With a learned potential, quasi-harmonic to first order, on a structure that the potential relaxed and DFT didn't, we obtain for KPd5P3 [Cmcm] an αc (300 K, MLIP) of 15.5 ppm/°C. With a learned potential, quasi-harmonic to first order, on a structure that the potential relaxed and DFT didn't, we obtain for MgIrZn2 [I4/mmm] an αc (300 K, MLIP) of 12.6 ppm/°C.